First-principles data

compound & symmetry & method & result \\
\hline
Cd5Se4S & P3m1 & r2SCAN+rVV10 & Cd phonon band center 100 cm-1; Se phonon band center 148 cm-1; S phonon band center 235 cm-1 \\
Ga$_{5}$Ni & I4/mcm & r²SCAN & Ni phonon band center 169 cm-1; Ga phonon band center 132 cm-1 \\
chalcopyrite BeGeP$_{2}$ & - & r²SCAN & Be phonon band center 512 cm-1; Ge phonon band center 205 cm-1; P phonon band center 319 cm-1 \\
MnCu$_{3}$Se$_{4}$ & P-43m & r²SCAN & Cu phonon band center 137 cm-1; Mn phonon band center 218 cm-1; Se phonon band center 145 cm-1 \\